DFT results

1. monoclinic Ga2NSb in Cm: DFT (r2SCAN) lowest zone-center optical phonon frequency (negative if imaginary) 53.77 cm^-1
2. rhombohedral molybdenum diboride, at 10 GPa: DFT-PBEsol lowest zone-center optical phonon frequency (negative if imaginary) 202.3 cm^-1